the uranium palladium germanide UPd2Ge2 (space group No. 139) was studied in DFT (r2SCAN), where its interband imaginary permittivity ε″ at 3 eV equals 9.6 and its interband imaginary permittivity ε″ at 5 eV equals 9.3. Ca2Cu3Zn intermetallic (space group No. 69) was studied in DFT (r2SCAN), where its interband imaginary permittivity ε″ at 3 eV equals 6.4 and its interband imaginary permittivity ε″ at 5 eV equals 2.9.